crystal; symmetry; system; functional; result
ZnAgKSe₂; Cmme, No. 67; -; r²SCAN with spin–orbit coupling; r2SCAN gap with the coupling 1.80 eV
CoMn₃Pr₂Si₄; P-4m2, No. 115; -; r2SCAN; "density 5.89 g/cm³; energy above competing phases 8 meV/atom; states at Fermi level 0.33 per eV per atom"
AlCa₂Ge; Amm2, No. 38; -; r2SCAN; volume 26.3 Å³/atom
CdCaSi₂P₄; I-4, No. 82; -; r²SCANh, of the electrons alone, at long wavelengths; "birefringence 0.193; refractive index 2.979"
La₂GeSi; C2/m, No. 12; -; r2SCAN; elastic constant (C46) -1.5 GPa
C₇H₅NO₄; P-1, No. 2; -; r²SCAN+rVV10; "energy above hull 396 meV/atom; cohesive energy 5.11 eV/atom; density 1.72 g/cm³"
B2 ZnSc; Pm-3m, No. 221; -; r2SCAN; "density 4.96 g/cm³; cohesive energy 3.16 eV/atom; states at Fermi level 0.747 per eV per atom"
SnLi₂GeS₄; Cm, No. 8; biaxially strained by -1% in the (100) plane; PBEsol; electron effective mass 0.40 m_e
CuRhCa₂; Amm2, No. 38; -; r2SCAN; "unscreened plasma energy of free electrons 2.34 eV; least unscreened plasma energy over polarisations 2.16 eV; lowest plasmon 8.84 eV; plasmonic quality −ε1/ε2 at 633 nm 0.21; sunlight absorbed by an opaque piece 45 %; daylight through a 10 nm film 33 %"
CoSn4; P4/nbm; -0.5% biaxial strain in the (001) plane; PET-MAD-S 1.6 (machine-learned potential); volume 22.5 Å³/atom
Al₃GaN₄; R-3m, No. 166; uniaxial strain ∥ [1-100]: +1.5%; r2SCAN; "lowest optical phonon at the zone centre (negative if imaginary) 149.5 cm⁻¹; mean lattice thermal conductivity at 300 K 18.37 W/(m K); lattice thermal conductivity across the c axis at 300 K 21.70 W/(m K); lattice thermal conductivity along the c axis at 300 K 11.71 W/(m K); mean lattice thermal conductivity at 300 K with a single isotope of each element 18.48 W/(m K)"
F-43m SiGe(110) on Pm-3m SrTiO3(110); -; -; r²SCAN+rVV10 with HSE06 band edges; "valence offset (film less substrate) 3.26 eV; conduction offset (film less substrate) 0.935 eV"